First-principles data

Calculations on VPt₂NiSi₂ (Pmc2₁, #26) with revTPSS (remark: another spin order may be lower) yield a magnetic moment of 1.89 μB per formula unit.
With r2SCAN+rVV10, we obtain for AgHgAsSe₃ (Cc, #9) a net moment per formula unit of 0.00 μB.
Calculations on Ti₃Co₁₃ (P6̄m2, #187) with r²SCAN (remark: doubtful; another spin order may be lower) yield a total spin moment of 16.20 μB per formula unit.
With r²SCAN, we obtain for potassium tetrafluorochlorate(III) (I4/mcm, #140) a total magnetic moment of 0.00 μB/formula unit.
With r2SCAN+rVV10, we obtain for beta-Zn(OH)Cl a total magnetic moment of 0.00 μB per formula unit.
With r²SCAN, we obtain for Cs₂RuF₂I₂Br₂ (Fmmm, #69) (remark: another spin order may be lower) a total spin moment per formula unit of 2.00 μB.
With HSE, we obtain for BaCaSc₂O₅ (P4/mmm, #123) a magnetic moment of 0.00 μB/formula unit.
Calculations on Cs₂Pt₄Ge₃Si (Amm2, #38) with r²SCAN yield a magnetic moment of 0.00 μB per formula unit.
Calculations on ThReB (P6̄m2, #187) with r2SCAN+rVV10 yield a magnetic moment of 0.00 μB per formula unit.
Calculations on Re₃B₄ (P6₃/mmc, #194) with r²SCAN yield a magnetic moment per formula unit of 0.00 μB.
Calculations on CoNi₂Ga (P4/mmm, #123) with HSEsol yield a net magnetic moment per f.u. of 2.77 μ_B.
Calculations on La₂Co₂NiPtAs₄ (C222, #21) with TM (remark: another spin order may be lower) yield a magnetic moment of 2.74 μB/formula unit.